At the DFT-r2SCAN level, BiLuO4 [P2_1/c, #14] shows a computed direct band gap with SOC of 1.15 eV.

At the DFT-r2SCAN level, Ni4Zr3Sb4 [I-42m, #121] shows a computed direct band gap with SOC of 1.13 eV.

According to r²SCAN+rVV10, ordered NaHg0.5Zn0.5Br3 [R32, #155] has a computed direct band gap with SOC of 2.79 eV.

At the DFT-r2SCAN level, Ga3Ba2Te6O16F5 [P4/mbm, #127] shows a computed direct band gap with SOC of 3.94 eV.